Simulation summary

Formula & Symmetry & System & observed & Theory & Remark & Result \\
\hline
SrPd2Si2 & I4/mmm & - & - & r2SCAN & - & E_form -0.76 eV atom⁻¹ \\
Ge, doped with 10^19.92 cm⁻³ Ga, grown at 900 °C & - & - & - & VASP (PBEsol) & in holes, at the solubility limit & log₁₀(doping limit/cm⁻³) 20.96 \\
Rh2CaB2N & I4/mmm & - & - & r2SCAN & - & volume 12.0 A^3/atom \\
NiMoO5P & C2/c & - & - & r2SCAN+U & - & magnetization M 0.00 μ_B/atom \\
sphalerite-type cadmium selenide & - & at 1.5 GPa & CdSe (sphalerite, F-43m) at ambient pressure: band gap 1.7 eV (300 K, direct) & HSE06 & - & calculated energy band gap 1.30 eV \\
DyV3B4O12 & R32 & - & - & PBE+U & - & lattice parameter a 9.660 Å; lattice parameter c 7.710 Å \\
BiGaCs2H2 & Imm2 & - & - & r2SCAN+rVV10 & - & ρ 5.38 g/cm³; formation energy with respect to competing phases -40 meV atom⁻¹; E_coh 2.41 eV atom⁻¹ \\
K2TiB2O6 & R-3m & - & - & G0W0 with the Bethe-Salpeter equation (from r2SCAN) & - & calculated optical gap E_opt from G_0W_0 plus the Bethe-Salpeter equation 3.34 eV; lowest zero-momentum exciton energy EX (G0W0/BSE) 3.34 eV; calculated exciton binding energy Eb accounted for in the optical band gap 1.08 eV \\
SnAlLi & P6_3mc & - & - & r2SCAN & - & formation energy with respect to competing phases 11 meV atom⁻¹; DOS(EF) 0.02 per eV per atom \\
CaWO4 (calcium tungsten oxide) & I4_1/amd & - & CaWO4 (tetragonal, I41/a): bulk modulus 77.28 GPa (295 K, Hill average of measured adiabatic single-crystal elastic constants) & PET-OMAD-S (machine-learned potential) & - & B0 77 GPa \\
RuThSi3 & I4mm & - & - & r2SCAN, quasi-harmonic to first order & - & mean linear thermal expansion coefficient at 300 K from r2SCAN 8.1 ppm/°C; mean αL (r²SCAN, 300–1000 K) 8.7 ppm/°C; average Grüneisen parameter at 300 K (r2SCAN) 1.55; constant-volume thermal pressure coefficient at 300 K from the r2SCAN functional 3.26 MPa/K \\
beta-strontium cyanamide & R-3m & -1.6% biaxial strain in the (0001) plane & - & PBEsol & - & strain along the (0001) plane normal 1.073 % \\